formula  space group  theory  remark  result
Rb₂NbOCl₅  I4mm  r2SCAN+rVV10  -  valence-band separation Ev1 − Ev2 0.00 eV
cubic NaF(100)/cubic MgS(100) heterojunction  -  r2SCAN+rVV10 with HSE06 band edges  -  Ev(NaF) - Ev(MgS) -4.54 eV; Ec(NaF) - Ec(MgS) 0.457 eV
CaLa₂IrO₆  R-3  DFT-r2SCAN  the magnetic order is undecided  net magnetic moment μ 0.10 μB/atom
La₂Ni₂Si  Immm  DFT-r2SCAN  -  principal EFG component Vzz at the La site 8.50 ×10²¹ V/m²; EFG asymmetry parameter η at the La site 0.82; La NQCC (absolute value) 42.3 MHz; position of the highest-frequency peak in the lanthanum NQR spectrum 8.41 MHz; principal EFG component Vzz at the Ni site 4.91 ×10²¹ V/m²; EFG asymmetry parameter η at the Ni site 0.14